{"compound": "CuMoF5", "space_group": "P-1", "system": "start: HSE06", "method": "spin-polarised G0W0 from HSE06", "energy of the lowest unoccupied d state relative to the CBM (G0W0 on HSE06) [eV]": 0.00}
{"compound": "GeV2O6", "space_group": "P-1", "method": "spin-polarised G0W0 from HSE06", "energy of the lowest unoccupied d state relative to the CBM (G0W0 on HSE06) [eV]": 0.00}